crystal	space group	functional	result
Ti₂Si	No. 62	DFT-r2SCAN	volume of the conventional unit cell 182.6 Å³; number of atoms in the cell 12
WTl₄O₅	No. 82	DFT-r2SCAN	volume of the conventional unit cell 493.0 Å³; number of formula units Z 2